{"formula": "CsAgZrTe₃", "sg": "Cmc2₁, no. 36", "case": "temperature: 300", "xc": "Boltzmann equation in r2SCAN+rVV10", "isotropic average of the lattice thermal conductivity tensor at room temperature (Boltzmann transport, r2SCAN meta-GGA) [W/m-K]": 0.82, "minimum principal component of κ_ph(300 K) from the BTE at the r²SCAN level [W/m-K]": 0.43, "anisotropy factor κ_lat(max)/κ_lat(min) at room temperature from the BTE with the r2SCAN meta-GGA": 2.98, "mean relative phonon linewidth at room temperature (dispersion-corrected r2SCAN) [%]": 3.5, "wave-like tunneling fraction of the lattice thermal conductivity at room temperature from r2SCAN with van der Waals corrections [%]": 12.82}
{"formula": "Hf₂(BO₄)(PO₄)", "sg": "I-4m2, no. 119", "case": "temperature: 300", "xc": "Boltzmann equation in r2SCAN", "isotropic average of the lattice thermal conductivity tensor at room temperature (Boltzmann transport, r2SCAN meta-GGA) [W/m-K]": 18.26, "lattice thermal conductivity along the least conductive direction at room temperature (r2SCAN) [W/m-K]": 17.0, "anisotropy factor κ_lat(max)/κ_lat(min) at room temperature from the BTE with the r2SCAN meta-GGA": 1.22, "mean relative phonon linewidth at room temperature (BTE, r2SCAN) [%]": 1.05, "wave-like tunneling fraction of the lattice thermal conductivity at room temperature from the Boltzmann transport equation with r2SCAN [%]": 2.24}
{"formula": "CaSnN₂", "sg": "R-3m, no. 166", "case": "temperature: 300", "xc": "Boltzmann equation in r2SCAN", "isotropic average of the lattice thermal conductivity tensor at room temperature (Boltzmann transport, r2SCAN meta-GGA) [W/m-K]": 16.43, "minimum principal component of κ_ph(300 K) from the BTE at the r²SCAN level [W/m-K]": 12.52, "anisotropy factor κ_lat(max)/κ_lat(min) at room temperature from the BTE with the r2SCAN meta-GGA": 1.47, "mean relative phonon linewidth at room temperature (BTE, r2SCAN) [%]": 1.71, "wave-like tunneling fraction of the lattice thermal conductivity at room temperature from the Boltzmann transport equation with r2SCAN [%]": 1.25}
{"formula": "VAsO₃", "sg": "R-3, no. 148", "case": "temperature: 300", "xc": "Boltzmann equation in r2SCAN+rVV10", "remark": "without scattering by spins", "isotropic average of the lattice thermal conductivity tensor at room temperature (Boltzmann transport, r2SCAN meta-GGA) [W/m-K]": 24.99}
{"formula": "Lu₂Be₂CoGaO₈", "sg": "P2₁/c, no. 14", "case": "temperature: 300", "xc": "Boltzmann equation in r2SCAN", "isotropic average of the lattice thermal conductivity tensor at room temperature (Boltzmann transport, r2SCAN meta-GGA) [W/m-K]": 11.36, "lattice thermal conductivity along the least conductive direction at room temperature (r2SCAN) [W/m-K]": 8.90, "anisotropy factor κ_lat(max)/κ_lat(min) at room temperature from the BTE with the r2SCAN meta-GGA": 1.43, "mean relative phonon linewidth at room temperature (BTE, r2SCAN) [%]": 1.23, "wave-like tunneling fraction of the lattice thermal conductivity at room temperature from the Boltzmann transport equation with r2SCAN [%]": 3.14}
{"formula": "Sr3Ga2O6", "sg": "I4/mmm", "case": "temperature: 300, grain: 20", "xc": "Boltzmann equation in r2SCAN", "isotropic average of the lattice thermal conductivity tensor at room temperature (Boltzmann transport, r2SCAN meta-GGA) [W/m-K]": 5.65, "minimum principal component of κ_ph(300 K) from the BTE at the r²SCAN level [W/m-K]": 4.53, "anisotropy factor κ_lat(max)/κ_lat(min) at room temperature from the BTE with the r2SCAN meta-GGA": 1.37, "mean relative phonon linewidth at room temperature (BTE, r2SCAN) [%]": 2.96, "wave-like tunneling fraction of the lattice thermal conductivity at room temperature from the Boltzmann transport equation with r2SCAN [%]": 9.63, "average lattice thermal conductivity at room temperature for a grain size of 20 nm (BTE, r2SCAN) [W/m-K]": 3.21}
{"formula": "Be₂SiS₄", "sg": "P-42m, no. 111", "case": "temperature: 300", "xc": "Boltzmann equation in r2SCAN+rVV10", "isotropic average of the lattice thermal conductivity tensor at room temperature (Boltzmann transport, r2SCAN meta-GGA) [W/m-K]": 16.69, "vdW-corrected r2SCAN phonon thermal conductivity κ_ph in the direction of poorest heat conduction at room temperature [W/m-K]": 14.55, "κ_L,max/κ_L,min (r2SCAN+vdW, 300 K)": 1.2, "mean relative phonon linewidth at room temperature (dispersion-corrected r2SCAN) [%]": 0.5, "wave-like tunneling fraction of the lattice thermal conductivity at room temperature from the Boltzmann transport equation with r2SCAN [%]": 1.52}